formula  symmetry  case  method  result
monoclinic Ba6Si2O(10-1)  P2_1/c  Ba termination above Ba and Ba  r2SCAN  specific surface energy 0.40 J/m²
Rh3Sn2Ge  Cmcm  -  r2SCAN  C11 213 GPa; C12 139 GPa; C13 105 GPa; C22 192 GPa; C23 124 GPa; C33 291 GPa